First-principles data

[HSE06+SOC] SrHBr [P4/nmm], holes: Seebeck coefficient at 600 K and a carrier concentration of 1e+18 cm⁻³ = 636 μV/K, Seebeck coefficient at 600 K and a carrier concentration of 1e+19 cm⁻³ = 439 μV/K, Seebeck coefficient at 600 K and a carrier concentration of 1e+20 cm⁻³ = 259 μV/K, Seebeck coefficient at 600 K and a carrier concentration of 1e+21 cm⁻³ = 147 μV/K